Simulation summary

At the DFT (r2SCAN) level, the (211) surface of Ruddlesden-Popper TiYNaO4 (space group #57) (O (out of Na2O) termination above 2 Na (out of Na2O) and 2 O) shows a calculated E_gap at the surface of 2.62 eV.

According to DFT (r2SCAN), the (103) surface of T′-lanthanum cuprate (space group #139) (half a layer of O termination above O and La) has a calculated E_gap at the surface of 0.10 eV.

According to r2SCAN+U, the (001) surface of RbMnCl3·2H2O (space group #2) (H termination above Cl) has a calculated E_gap at the surface of 4.47 eV.

At the r2SCAN+rVV10 level, the (101) surface of BeGeSb2 (space group I-42d) (ending in half a plane of Sb over Be) shows a calculated E_gap at the surface of 0.17 eV.